With r2SCAN, we obtain for Zr<sub>2</sub>As (space group I4/mmm) a total magnetic moment per formula unit of 0.00 μB.

With PBE, we obtain for Fe<sub>4</sub>Co<sub>6</sub>Mn<sub>5</sub>Ni (space group Fmmm) (remark: doubtful; another spin order may be lower) a net magnetic moment per f.u. of 2.73 μB.

With r2SCAN, we obtain for Zr<sub>3</sub>Co<sub>3</sub>Sb<sub>4</sub> (space group Fdd2) a net magnetic moment of 1.11 μB/formula unit.

Calculations on aluminum tantalate (AlTaO<sub>4</sub>) (space group Cmmm) with r2SCAN yield a net moment per formula unit of 0.00 μB.

Calculations on CaMgZnN2 (space group P3m1) with HSE06 yield a net moment per formula unit of 0.00 μB.

Calculations on K<sub>2</sub>LiGdCl<sub>6</sub> (space group Fm-3m) with r2SCAN+rVV10 yield a net moment of 7.0 μB/formula unit.

With r2SCAN+rVV10, we obtain for rock-salt lithium bromide (space group Fm-3m) a total magnetic moment of 0.00 μB per formula unit.

With r2SCAN, we obtain for YSc3Fe6Si2 (space group P3m1) a net magnetic moment per f.u. of 0.03 μB.

With r2SCAN+SOC, we obtain for CoPd<sub>3</sub> (space group Pm-3m) a magnetic moment of 3.30 μB per formula unit.

With r2SCAN+U+rVV10, we obtain for K<sub>3</sub>CrBr<sub>6</sub> (space group P2<sub>1</sub>/c) a total spin moment of 3.0 μB per formula unit.

With r2SCAN, we obtain for Hf<sub>4</sub>CuGe<sub>4</sub> (space group Pnma) a total magnetic moment of 0.00 μB/formula unit.

Calculations on Nb<sub>3</sub>VAu<sub>4</sub> (space group I4/mmm) with r2SCAN (remark: another spin order may be lower) yield a net magnetic moment of 1.10 μB per formula unit.

Calculations on Ba<sub>2</sub>NiRuTe<sub>6</sub> (space group C2) with r2SCAN yield a total magnetic moment of 0.00 μB/formula unit.

Calculations on thulium antimonide (TmSb) (space group F-43m) with LDA (remark: another spin order may be lower) yield a total spin moment per formula unit of 2.0 μB.

Calculations on NiFe<sub>8</sub>Pt<sub>3</sub> (space group P2/m) with PBEsol (remark: another spin order may be lower) yield a total spin moment per formula unit of 22.47 μB.

With r2SCAN, we obtain for Co<sub>3</sub>RuN<sub>4</sub> (space group P-43m) a total magnetization of 0.8 μB per formula unit.